Calculated properties

[vdW-DF3-opt2] scandium chromium oxide (Sc3CrO6) [R-3]: net spin moment = 0.3 μB per atom
[r²SCAN] calcium copper fluoride (Ca2CuF8) [C2/m], +3% biaxial strain parallel to (010), zero out-of-plane strain: net spin moment = 0.1 μB per atom
[r²SCAN] half-Heusler VCoSn [F-43m]: net spin moment = 0.0 μB per atom
[r2SCAN+U+rVV10] (NH4)2FeF5·H2O [Pbcn]: net spin moment = 0.0 μB per atom
[r²SCAN] intermetallic Tm2Co2Al [Immm] (remark: 4f moments left out): net spin moment = 0.0 μB per atom
[r²SCAN] intermetallic Co4NiRh2Pt2 [C2/m]: net spin moment = 1.3 μB per atom
[GGA-PBEsol] titanium platinum aluminum antimonide (Ti2Pt2AlSb) [I-42d]: net spin moment = 0.0 μB per atom
[LDA] intermetallic Ti3In2 [R-3m]: net spin moment = 0.2 μB per atom
[r²SCAN] intermetallic TaCo2Al2 [Fmmm]: net spin moment = 0.6 μB per atom
[r²SCAN] sodium chromium hafnium sulfide (Na2CrHf2S6) [C2/m]: net spin moment = 0.0 μB per atom
[r²SCAN] intermetallic ScZrTi [P-3m1]: net spin moment = 0.2 μB per atom
[r²SCAN] barium strontium aluminum nitride (BaSr2Al2N4) [Pnna]: net spin moment = 0.0 μB per atom
[r²SCAN] palladium manganese silicide (Pd2MnSi) [Cmcm]: net spin moment = 1.1 μB per atom
[HSE] radium strontium copper oxide (RaSrCu4O8) [Pmmm]: net spin moment = 0.0 μB per atom
[GGA-PBEsol] Sc2CoIn [P4/mmm] (remark: the magnetic order is undecided): net spin moment = 0.1 μB per atom
[r2SCAN+rVV10] zinc manganese sulfide (Zn4MnS5) [P3m1]: net spin moment = 0.0 μB per atom